calcite CaCO₃ by revTPSS -> calculated minimum direct band gap 5.46 eV
BaV₂O₆ in Pbam, No. 55 by DFT-HSE06 -> calculated minimum direct band gap 3.35 eV, calculated Eg^SOC 3.24 eV